{"compound": "Rb2K2Ag2AsP", "space_group": "P1, triclinic", "method": "r2SCAN", "unit cell volume (8 atoms) [Å³]": 244.3}
{"compound": "Zn4Al13O22(NO2)2F", "space_group": "P-1, triclinic", "method": "r2SCAN+rVV10", "conventional cell volume [Å³]": 445.7, "number of atoms in the cell": 46}
{"compound": "Ti4S7Se", "space_group": "R3m, rhombohedral", "method": "PET-OMAD-S (machine-learned potential)", "unit cell volume (hexagonal axes) [Å³]": 675.5, "number of formula units Z": 3, "volume per atom [Å³]": 18.76}
{"compound": "SbAsSe4", "space_group": "P21/c", "method": "r2SCAN+rVV10", "conventional cell volume [Å³]": 635.0, "number of formula units Z": 4}
{"compound": "NaNbN2", "space_group": "R-3m, rhombohedral", "method": "r2SCAN", "volume of the unit cell (hexagonal axes) [Å³]": 142.5, "number of atoms in the cell": 12}
{"compound": "SrPtF", "space_group": "R-3m", "method": "PBEsol", "unit cell volume (hexagonal axes, Z = 6) [Å³]": 365.9, "volume per atom [Å³]": 20.33}
{"compound": "VZn8", "space_group": "I4/mmm, tetragonal", "method": "MACE-MPA-0 (machine-learned potential)", "cell volume (18 atoms) [Å³]": 260.6}
{"compound": "Ta2V3Al", "space_group": "R-3m, rhombohedral", "method": "HSE06", "unit cell volume (hexagonal axes, 18 atoms) [Å³]": 269.0}
{"compound": "Tm4MgS7", "space_group": "P6_3, hexagonal", "method": "r2SCAN", "unit cell volume [Å³]": 572.6, "number of atoms in the cell": 24}
{"compound": "Be2Zn2CdSSe4", "space_group": "Imm2", "method": "HSE06", "volume of the conventional unit cell (20 atoms) [Å³]": 418.0, "volume per atom [Å³]": 20.90}
{"compound": "MgCdHg2Te4", "space_group": "Pmm2, orthorhombic", "method": "SCAN+rVV10", "unit-cell volume [Å³]": 270.8, "number of formula units Z": 1, "volume per atom [Å³]": 33.85}
{"compound": "Nb4AlN5", "space_group": "C2/m, monoclinic", "method": "PET-OMat-S (machine-learned potential)", "cell volume [Å³]": 210.7, "number of formula units Z": 2, "volume per atom [Å³]": 10.54}